Computed values

| Compound | Theory | Remark | Result |
|---|---|---|---|
| a-Si0.7Sr0.3O1.7 on GaN | r2SCAN with hybrid band edges | a learned potential made the glass; this method failed a lab check: barrier for electrons | electron injection barrier 3.135 eV |
| film of NiSi on Ge (001) | r2SCAN with HSE06 band edges | - | n-type SBH 0.58 eV; p-type SBH 0.08 eV |
| Fm-3m NdS (100)/P-4m2 HgCdTe2 (001) [zincblende (100)] | r2SCAN+rVV10 with HSE06 band edges | this method failed a lab check: a barrier's change between two metals on one substrate; 4f levels left out | n-type SBH -0.43 eV; p-type SBH 0.86 eV |
| P6/mmm ThNi2 (0001)/Pca21 HfO2 (100) | r2SCAN+rVV10 with HSE06 band edges | this method failed a lab check: a barrier's change between two metals on one substrate | n-type SBH 1.12 eV; p-type SBH 4.92 eV |
| a-Ti0.6Zr0.4O1.22N0.52 on 4H-SiC | r2SCAN with hybrid band edges | a learned potential made the glass; this method failed a lab check: barrier for electrons | electron injection barrier -0.768 eV |
| Pm-3m TmMg(110) on Imma Zn2SnO4(001) [spinel (100)] | r2SCAN+rVV10 with HSE06 band edges | this method failed a lab check: a barrier's change between two metals on one substrate; 4f levels left out | n-type SBH -0.10 eV; p-type SBH 2.91 eV |
| Mg2La on ZnO(10-10) | r2SCAN with HSE06 band edges | this method failed its lab check | n-type SBH -0.34 eV; p-type SBH 2.84 eV |
| Pt (001)/CaF2 (110) | r2SCAN+rVV10 with HSE06 band edges | - | n-type SBH 5.36 eV |
| I41/amd YSi2 (001)/I-4 ZnAl2Se4 (001), fit 2 | r2SCAN+rVV10 with HSE06 band edges | this method failed a lab check: a barrier's change between two metals on one substrate | n-type SBH 1.73 eV; p-type SBH 1.50 eV |
| film of ScAl3 on Si (001) | r2SCAN with HSE06 band edges | this method failed its lab check | n-type SBH 0.27 eV; p-type SBH 0.85 eV |
| Fm-3m La(100) on Pca21 Bi2MoO6(100) | r2SCAN+rVV10 with HSE06 band edges | this method failed a lab check: a barrier's change between two metals on one substrate | n-type SBH -0.01 eV; p-type SBH 3.05 eV |
| Fd-3m TiW (100) [bcc (100)]/I4/mcm Ba3SiO5 (001) | r2SCAN+rVV10 with HSE06 band edges | this method failed a lab check: a barrier's change between two metals on one substrate | n-type SBH 2.02 eV; p-type SBH 2.92 eV |